Compound, Space group, Theory, Remark, Result
Ir2PtCuAl4, Pm, PBE, -, unit cell volume (Z = 1) 115.1 Å³
TiZrGe, P4/nmm, r2SCAN, -, unit cell volume 110.9 Å³; number of formula units Z 2
Sc3Au2Cu, P4/mmm, PBEsol, -, unit cell volume (6 atoms) 108.8 Å³
SiSbSe3, R-3, SevenNet-0+D3(BJ) (machine-learned potential), -, "unit cell volume (hexagonal axes, Z = 6) 752.7 Å³"
Sr3Sn5, Cmcm, HISS, -, unit cell volume 1013 Å³; number of formula units Z 4
TiCoNi2Ge2, P4mm, PET-OMat-S (machine-learned potential), -, unit cell volume (Z = 1) 80.34 Å³
BaTlBi, P3m1, r²SCAN+rVV10, -, unit cell volume (Z = 1) 112.3 Å³
Ca2Cu4AuGe3, P-4m2, r2SCAN, -, unit cell volume (Z = 1) 175.9 Å³; volume per atom 17.59 Å³
wurtzite zinc sulfide, -, r2SCAN, -, unit cell volume (4 atoms) 78.35 Å³
TlFeCl4, Ama2, PBE, -, unit cell volume 825.6 Å³; number of formula units Z 4
barium oxide, P63/mmc, PBEsol, -, unit cell volume 97.44 Å³; number of atoms in the cell 4
rocksalt chromium nitride, Fm-3m, r2SCAN, not the ground state, unit cell volume 73.50 Å³; number of formula units Z 4
galena (lead sulfide), -, PBE, -, unit cell volume 216.5 Å³; number of formula units Z 4
Ba3Pd3Zn2, Cmcm, r2SCAN, -, unit cell volume (32 atoms) 846.7 Å³
MgHg2ZnTe4, Pmm2, PBEsol, -, unit cell volume 259.6 Å³; number of formula units Z 1
K2Li2PbO4, C2/m, PBEsol, -, unit cell volume 241.4 Å³; number of atoms in the cell 18
In3BP2Sb2, Cm, PET-OMAD-S (machine-learned potential), -, unit cell volume (16 atoms) 400.9 Å³
monoclinic nitrogen dioxide, P21/c, rVV10, -, unit cell volume (Z = 4) 153.0 Å³; volume per atom 12.75 Å³
MgZnO2, P3m1, RPBE, -, unit cell volume 51.14 Å³; number of formula units Z 1
HfCu, P4/nmm, HSE06, -, unit cell volume 68.38 Å³; number of formula units Z 2
zincblende gallium arsenide, F-43m, rSCAN, -, unit cell volume (Z = 4) 183.3 Å³
Hf4Ti8BiSb3, Cm, PBEsol, -, unit cell volume (32 atoms) 615.5 Å³; volume per atom 19.23 Å³
Ba2TiMnO6, P4/mmm, PBEsol, not the ground state, unit cell volume 122.0 Å³; number of formula units Z 1; volume per atom 12.20 Å³
BaThIr2N2, P-4m2, r2SCAN, -, unit cell volume 115.7 Å³; number of formula units Z 1; volume per atom 19.28 Å³
LaYCo2Ge2Si4, Amm2, PBEsol, -, unit cell volume 327.6 Å³; number of atoms in the cell 20; volume per atom 16.38 Å³
Hg3Se2Te, P-3m1, r2SCAN, -, unit cell volume (Z = 1) 151.5 Å³; volume per atom 25.25 Å³
Zr2O3(NO3)2, C2/m, r²SCAN+rVV10, -, unit cell volume 831.0 Å³; number of formula units Z 4
LiSr2GeN2, P21/m, r²SCAN+rVV10, -, unit cell volume (Z = 2) 217.6 Å³
Li4BO2I3, C2, PBE, -, unit cell volume 1007 Å³; number of formula units Z 4
NaLi2Ti8Ga7Al2, Cmcm, r²SCAN+rVV10, -, unit cell volume 2674 Å³; number of formula units Z 8
TaMoRuCo5, Amm2, PBEsol, -, unit cell volume (16 atoms) 189.1 Å³
Au3PSe4, Pmn21, PET-OMAD-S (machine-learned potential), -, unit cell volume (Z = 2) 372.7 Å³